## GeSe$_{1.25}$S$_{0.75}$ (space group I-42d), random alloy
HSE06 hybrid DFT results
separation between the VBM and the conduction-band edge close to wave vector (0.23, 0, 1): 2.81 eV
energy gap to the conduction band edge at the zone-boundary point k = (0.5, 0.5, 0): 2.99 eV

## In5.25Ga1.75Te10 (space group R32), random alloy
HSE06 hybrid DFT results
energy gap to the conduction band edge at the zone-boundary point k = (0.5, 0, 0.5): 1.78 eV
separation between the VBM and the conduction-band edge close to wave vector (0, 0.6, 0.48): 1.84 eV

## LaY$_{0.875}$In$_{0.125}$O$_{3}$ (space group Pnma), random alloy
HSE06 hybrid DFT results
energy gap to the conduction band edge at the zone-boundary point k = (0, 0.5, 0.5): 6.48 eV
energy gap to the conduction band edge at the zone-boundary point k = (0.5, 0, 0.5): 6.56 eV
separation between the VBM and the conduction-band edge close to wave vector (0.4, 0.22, 0): 6.62 eV

## ZnGeAs$_{0.75}$P$_{1.25}$ (space group I-42d), random alloy
HSE06 hybrid DFT results
separation between the VBM and the conduction-band edge close to wave vector (0.14, 0, 1): 1.73 eV